First-principles data

TiGeO4 in Cmmm, no. 65, at p = 5 GPa | r2SCAN | lowest optical phonon frequency at Γ (imaginary shown as negative) 140.0 cm-1